Calculated properties

Crystal; Symmetry; System; Theory; Result
T2-phase Ta5GeB2; -; (001) surface, Ge termination above 2 Ta and, on the other side, 2 Ta termination above TaB2; r2SCAN; "average surface energy 2.74 J m-2; tensile surface stress averaged over both faces and all in-plane directions 3.6 N/m"
Ga7 Mg1 Sr2; P-4m2, no. 115; (001) surface, Sr termination above Ga and, on the other side, Ga termination above MgGa; r2SCAN; "average surface energy 1.07 J m-2; tensile surface stress averaged over both faces and all in-plane directions 0.1 N/m"
N8 Sc3 Ti5; R-3m, no. 166; (0001) surface, half a layer of Ti termination above 4 N; r2SCAN; "average surface energy 3.53 J m-2; tensile surface stress averaged over both faces and all in-plane directions -2.5 N/m"
half-Heusler MnPtSn; F-43m; (100) surface, ending in Pt over MnSn and, on the other side, ending in MnSn over Pt; r2SCAN; "average surface energy 1.43 J m-2; tensile surface stress averaged over both faces and all in-plane directions 0.7 N/m"
Pd5AgP; P4/mmm; (101) surface, ending in Pd over Pd and Pd and, on the other side, ending in Pd over Pd and AgP; r2SCAN; "average surface energy 1.43 J m-2; tensile surface stress averaged over both faces and all in-plane directions 1.6 N/m"
Mn1 Si2 Zr1; Immm, no. 71; (001) surface, Si termination above Si and 4 Mn and, on the other side, ZrSi2 termination above 2 Zr; r2SCAN; "average surface energy 1.98 J m-2; tensile surface stress averaged over both faces and all in-plane directions 1.0 N/m"
Fe4 Mn8 Y1; Cm, no. 8; (100) surface, Mn termination above Mn and 4 Fe and, on the other side, YMn4 termination above Mn; r2SCAN; "average surface energy 1.90 J m-2; tensile surface stress averaged over both faces and all in-plane directions -0.1 N/m"
Hf1 Ru2 Si1; Fm-3m, no. 225; (111) surface, half a layer of Ru termination above Hf and, on the other side, half a layer of Ru termination above Si; r2SCAN; "average surface energy 2.90 J m-2; tensile surface stress averaged over both faces and all in-plane directions 2.8 N/m"
Ca1 O3 V1; C2/m, no. 12; (110) surface, O termination above V and, on the other side, Ca termination above 2 O; r2SCAN; "average surface energy 1.24 J m-2; tensile surface stress averaged over both faces and all in-plane directions -2.2 N/m"
As1 C2 Ge1 V4; P-6m2, no. 187; (10-10) surface, Ge (out of V2Ge) termination above 2 V (out of V2As) and 2 C and, on the other side, As (out of V2As) termination above 2 V (out of V2Ge) and 2 C; r2SCAN; "average surface energy 1.79 J m-2; tensile surface stress averaged over both faces and all in-plane directions 3.0 N/m"
CrCoP; Pnma; (100) surface, ending in Cr over Co; r2SCAN; "average surface energy 1.96 J m-2; tensile surface stress averaged over both faces and all in-plane directions -0.4 N/m"
Al8 Ni4 Y1; I4/mmm, no. 139; (101) surface, half a layer of Al termination above Al and Ni2Al2 and, on the other side, half a layer of Al termination above YNi2Al2; r2SCAN; "average surface energy 1.80 J m-2; tensile surface stress averaged over both faces and all in-plane directions 1.2 N/m"
Cd1 Mg2 Se3; Cc, no. 9; (33-1) surface, Cd1 Mg2 Se3 termination above Cd1 Mg2 Se3; r2SCAN+rVV10; "average surface energy 0.58 J m-2; tensile surface stress averaged over both faces and all in-plane directions 0.1 N/m"
Lu2CoAl3; P63/mmc; (10-11) surface, ending in 2 Al over Co and, on the other side, ending in Lu over Lu and Al; r2SCAN; "average surface energy 1.69 J m-2; tensile surface stress averaged over both faces and all in-plane directions 1.5 N/m"
Ba3 Mn2 O9 W1; P-3m1, no. 164; (10-11) surface, MnO2 termination above BaO and, on the other side, BaO termination above MnO2; r2SCAN; "average surface energy 1.07 J m-2; tensile surface stress averaged over both faces and all in-plane directions -0.2 N/m"
Al1 Ge3 Hf2; Amm2, no. 38; (102) surface, half a layer of Ge termination above Ge and Al and, on the other side, half a layer of Ge termination above Ge and Hf; r2SCAN; "average surface energy 1.46 J m-2; tensile surface stress averaged over both faces and all in-plane directions 1.7 N/m"
Eu1 Tl3; Pm-3m, no. 221; (110) surface, 2 Tl termination above EuTl and, on the other side, EuTl termination above 2 Tl; r2SCAN; "average surface energy 0.65 J m-2; tensile surface stress averaged over both faces and all in-plane directions 0.4 N/m"
Mg6 O8 Sn1; Fm-3m, no. 225; (100) surface, Mg2SnO4 termination above O and, on the other side, O termination above Mg4O2; r2SCAN; "average surface energy 1.04 J m-2; energy of filled surface states above the top of the valence band 0.36 eV; E_CBM − ESS (lowest unoccupied surface state) 1.04 eV; tensile surface stress averaged over both faces and all in-plane directions 2.7 N/m"
As1 La2 O2 P1 Pd2; P4mm, no. 99; (001) surface, As termination above 2 Pd and, on the other side, La termination above 2 O, La and P; r2SCAN; "average surface energy 0.98 J m-2; tensile surface stress averaged over both faces and all in-plane directions -1.3 N/m"
Mg1 Nd1 Pt1; P-62m, no. 189; (0001) surface, Nd3Pt termination above Mg3Pt2 and, on the other side, Mg3Pt2 termination above Nd3Pt; r2SCAN; "average surface energy 1.13 J m-2; tensile surface stress averaged over both faces and all in-plane directions 1.0 N/m"
Ca1 Pd2 Sr1 Zn1; Imm2, no. 44; (101) surface, Zn termination above Ca and, on the other side, Sr termination above 2 Pd; r2SCAN; "average surface energy 0.89 J m-2; tensile surface stress averaged over both faces and all in-plane directions 1.3 N/m"
C1 Hf1 N1 Zr1; R3m, no. 160; (0001) surface, N termination above Hf and, on the other side, Zr termination above C; r2SCAN; "average surface energy 3.54 J m-2; tensile surface stress averaged over both faces and all in-plane directions -3.0 N/m"
B6 Fe3 Y4; C2/m, no. 12; (110) surface, half a layer of Y termination above 2 B and Y and, on the other side, half a layer of Y termination above Y, 2 B and Fe; r2SCAN; "average surface energy 1.89 J m-2; tensile surface stress averaged over both faces and all in-plane directions 2.0 N/m"
Au1 La2; Pnma, no. 62; (101) surface, La termination above La and, on the other side, Au termination above La; r2SCAN; "average surface energy 0.92 J m-2; tensile surface stress averaged over both faces and all in-plane directions 1.2 N/m"
As2 Ba1 In2; P2/m, no. 10; (001) surface, In termination above As; r2SCAN+rVV10; "average surface energy 0.58 J m-2; tensile surface stress averaged over both faces and all in-plane directions 0.1 N/m"
Ag2GaAlTe4; I-4; (101) surface, ending in Ag over Te, Ag, Te and Ga and, on the other side, ending in Te over Al; r2SCAN+rVV10; "average surface energy 0.46 J m-2; tensile surface stress averaged over both faces and all in-plane directions 0.1 N/m"
HP-LaPdSn; -; (0001) surface, La3Pd termination above Pd2Sn3 and, on the other side, Pd2Sn3 termination above La3Pd; r2SCAN; "average surface energy 1.33 J m-2; tensile surface stress averaged over both faces and all in-plane directions 1.2 N/m"
ordered Ba0.5Sr0.5Mg; Fm-3m, no. 225; (100) surface, 2 Mg termination above BaSr and, on the other side, BaSr termination above 2 Mg; r2SCAN; "average surface energy 0.58 J m-2; tensile surface stress averaged over both faces and all in-plane directions 0.4 N/m"
cubic SrRuO3; Pm-3m, no. 221; (100) surface, SrO termination above RuO2 and, on the other side, RuO2 termination above SrO; r2SCAN; "average surface energy 1.20 J m-2; tensile surface stress averaged over both faces and all in-plane directions 2.7 N/m"
Ag1 Cu1 In2 Se4; I-4, no. 82; (001) surface, half a layer of CuIn termination above 2 Se; r2SCAN+rVV10; "average surface energy 0.70 J m-2; tensile surface stress averaged over both faces and all in-plane directions 0.6 N/m"
CePdTl; P-62m; (10-11) surface, ending in Tl over Ce and, on the other side, ending in Ce over Tl; r2SCAN; "average surface energy 1.03 J m-2; tensile surface stress averaged over both faces and all in-plane directions 0.9 N/m"
Ni2 Si2 Y1; I4/mmm, no. 139; (001) surface, Si termination above 2 Ni and, on the other side, Y termination above Si; r2SCAN; "average surface energy 1.89 J m-2; tensile surface stress averaged over both faces and all in-plane directions 0.4 N/m"